{"compound": "monoclinic BiZn2Ca2Sr2As3", "space_group": "Cm", "method": "r2SCAN", "avg. distance from As to its 2 NNs [Å]": 2.636, "avg. distance from Bi to its 2 NNs [Å]": 2.726}